DFT results

[r²SCAN] Ba4In2O (space group I4_1/amd, tetragonal), (001) surface plane: specific surface energy = 0.51 J m-2
[r2SCAN+rVV10] ThRh2In2 (space group Cmc2_1, orthorhombic), (112) surface plane: specific surface energy = 1.34 J m-2
[r²SCAN] Ge3AsP3 (space group Pnma), (210) surface (remark: may be polar): specific surface energy = 0.47 J m-2
[r²SCAN] UV2O6 (space group P-31m, trigonal), (10-12) surface plane: specific surface energy = 1.11 J m-2
[r²SCAN] CuZn2GaS4 (space group P222_1, orthorhombic), (010) surface plane: specific surface energy = 0.65 J m-2
[r²SCAN] ZnGeP2 (zinc germanium phosphide) (space group Pna2_1, orthorhombic), (110) surface plane (remark: may be polar): specific surface energy = 0.84 J m-2
[r2SCAN+rVV10] alpha-mercury (space group R-3m, rhombohedral), (20-25) surface plane: specific surface energy = 0.52 J m-2
[r²SCAN] YGe (space group I41/amd), (103) surface, ending in Y over Y and 2 Ge: specific surface energy = 1.31 J m-2
[r²SCAN] AgMg2F5 (space group Cmcm), (041) surface: specific surface energy = 0.55 J m-2
[r²SCAN] perovskite SrBiO3, (11-3) surface plane: specific surface energy = 0.71 J m-2
[r²SCAN] Cu3CoAl2O6 (space group C2/m), (13-1) surface, no spin: specific surface energy = 1.18 J m-2
[r²SCAN] Ge2TcO6 (space group Pnnm, orthorhombic), (13-1) surface plane: specific surface energy = 1.49 J m-2
[r²SCAN] ordered AgMg0.5Cd0.5I3 (space group R3, rhombohedral), (0001) surface plane: specific surface energy = 0.03 J m-2
[r²SCAN] calcium ferrite-type CaAl2O4 (space group Pnma, orthorhombic), (110) surface plane: specific surface energy = 1.70 J m-2
[r²SCAN] Sr2PbTiO6 (space group P21/c), (211) surface: specific surface energy = 1.06 J m-2
[r²SCAN] ordered SrSe0.25S0.75 (space group C2/m, monoclinic), (101) surface plane: specific surface energy = 0.44 J m-2